Simulation summary

Q: What does HSE06 give for tetragonal K2ZnSnSe4 in I-42m?
A: The calculated band gap is 2.73 eV.

Q: What does PBEsol give for trigonal KNaZn2As2 in P-3m1?
A: The calculated band gap is 0.45 eV.